DFT results

With r2SCAN, we obtain for zirconium iridium antimonide (ZrIrSb) (space group #189) a cell volume V of 176.8 Å³ and a number of atoms in the cell of 9.
With PET-OMat-S (machine-learned potential), we obtain for PdNiTe2Se2 (space group P2/m) a unit cell volume (Z = 1) of 131.2 Å³ and a volume per atom of 21.87 Å³.
Calculations on Ta4Pt5Ga4 intermetallic (space group #215) with r2SCAN yield a cell volume V (13 atoms) of 229.6 Å³.
With LDA, we obtain for Cs2YbCl4 (space group I4/mmm) a volume of the unit cell of 444.0 Å³, a number of formula units Z of 2 and a volume per atom of 31.71 Å³.
Calculations on Rb2CaCd2Te4 (space group C2/m) with PBEsol yield a unit cell volume of 630.5 Å³ and a number of formula units Z of 2.
Calculations on Na4WO5 (space group P-1) with PBE yield a volume of the conventional unit cell (Z = 2) of 247.8 Å³ and a volume per atom of 12.39 Å³.
Calculations on strontium lanthanum telluride (Sr3La2Te10) (space group #139) with rev-vdW-DF2 yield a cell volume V (30 atoms) of 992.4 Å³.
With PBEsol, we obtain for InBi intermetallic (space group #216) a volume of the conventional unit cell of 301.0 Å³ and a number of atoms in the cell of 8.
Calculations on La4Zn3Bi8 (space group I-42m) with r²SCAN+rVV10 yield a conventional cell volume of 872.4 Å³, a number of atoms in the cell of 30 and a volume per atom of 29.08 Å³.
Calculations on magnesium zirconium tantalum nitride (Mg2ZrTaN4) (space group #65) with r2SCAN yield a cell volume V (16 atoms) of 170.8 Å³.
With PBE, we obtain for sodium silver oxide (NaAgO) (space group #216) a unit cell volume (Z = 4) of 185.1 Å³ and a volume per atom of 15.42 Å³.
With LDA, we obtain for SnSiO4 (space group C2221) a conventional cell volume of 343.5 Å³ and a number of formula units Z of 4.